{"formula": "Co4AgNi", "sg": "P-6m2, no. 187", "xc": "DFT (PBEsol)", "electronic density of states near the Fermi level (within about 0.2 eV) [states/eV per atom]": 0.711, "spin polarization ratio near the Fermi energy [%]": -56.20, "G_H [GPa]": 85.19, "E_Hill [GPa]": 223.8, "second-order elastic constant C11 [GPa]": 347.1, "second-order elastic constant C12 [GPa]": 155.8}
{"formula": "Zr2TiMoN4", "sg": "P2/m, no. 10", "case": "(100)-plane biaxial strain: +1.5%", "xc": "r2SCAN meta-GGA", "electronic density of states near the Fermi level (within about 0.2 eV) [states/eV per atom]": 0.312, "strain energy per atom [meV atom⁻¹]": 6.855, "mean in-plane stress σ_∥ (positive = tensile) [GPa]": 6.956}
{"formula": "Y3Ru2Ni", "sg": "P4/mmm, no. 123", "xc": "optB88-vdW", "remark": "doubtful", "electronic density of states near the Fermi level (within about 0.2 eV) [states/eV per atom]": 0.439}
{"formula": "InPd4NiSn2", "sg": "Amm2, no. 38", "xc": "DFT-LDA", "electronic density of states near the Fermi level (within about 0.2 eV) [states/eV per atom]": 0.507}
{"formula": "lutetium monotelluride", "sg": "P-6m2, no. 187", "xc": "DFT (PBEsol)", "electronic density of states near the Fermi level (within about 0.2 eV) [states/eV per atom]": 0.981, "mean magnitude of the group velocity on the Fermi surface [10⁵ m/s]": 3.815}
{"formula": "MoNi4", "sg": "I4/m", "xc": "r2SCAN meta-GGA", "electronic density of states near the Fermi level (within about 0.2 eV) [states/eV per atom]": 0.984}
{"formula": "V7Co (100) surface", "sg": "I4/mmm, no. 139", "case": "6.2-Å-thick slab", "xc": "DFT (PBEsol)", "electronic density of states near the Fermi level (within about 0.2 eV) [states/eV per atom]": 1.352}
{"formula": "ZrTiPt", "sg": "Imma, no. 74", "xc": "revTPSS", "electronic density of states near the Fermi level (within about 0.2 eV) [states/eV per atom]": 0.964}
{"formula": "V5Te4", "sg": "I4/m, no. 87", "case": "under 1.5 GPa pressure", "xc": "DFT (PBEsol)", "electronic density of states near the Fermi level (within about 0.2 eV) [states/eV per atom]": 0.667, "spin polarization ratio near the Fermi energy [%]": -0.50, "largest single-site spin moment (m_max) [Bohr magnetons]": 0.083}
{"formula": "Pd3Au2In2Sn (11-20) surface", "sg": "R3m, no. 160", "case": "6.6-Å-thick slab", "xc": "DFT (PBEsol)", "remark": "doubtful", "electronic density of states near the Fermi level (within about 0.2 eV) [states/eV per atom]": 0.533}
{"formula": "Cs2TaI6", "sg": "Fm-3m", "case": "(111) surface, 13.1 Å film", "xc": "DFT-LDA", "electronic density of states near the Fermi level (within about 0.2 eV) [states/eV per atom]": 1.109}
{"formula": "scandium dioxide", "sg": "P-1, no. 2", "case": "uniaxial ε_[001] = +3%, ε_⊥ = 0", "xc": "WC", "electronic density of states near the Fermi level (within about 0.2 eV) [states/eV per atom]": 0.323}